Task: estimate the r2SCAN meta-GGA result for Pd8Au2AlIn (P-1).
Answer: conventional cell volume (12 atoms) 186.9 Å³